Calculated properties

C4H6CuN6Na2O4 (No. 13)
functional: r2SCAN+rVV10
total spin moment per formula unit: 0.00 μB

ReMoRbAs2 (No. 187)
functional: r2SCAN
net magnetic moment: 0.00 μB per formula unit

LiAlCl4 (P2/c)
functional: r2SCAN+rVV10
net moment: 0.00 μB/formula unit

Al6Pt2Fe3Mn (No. 107)
functional: r2SCAN
remark: doubtful: it relaxed to a cell whose proportions differ from the given one's by over 8%; another spin order may be lower
magnetic moment: 5.92 μB/formula unit